First-principles data

According to HSE06 + SOC, Ta2PdS6 (C2/m) has a Seebeck coefficient S of the undoped material at 300 K along the principal axis of lowest conductivity of 297 μV K⁻¹, a Seebeck coefficient S of the undoped material at 600 K along the principal axis of lowest conductivity of 37 μV K⁻¹ and a Seebeck coefficient S of the undoped material at 900 K along the principal axis of lowest conductivity of -79 μV K⁻¹.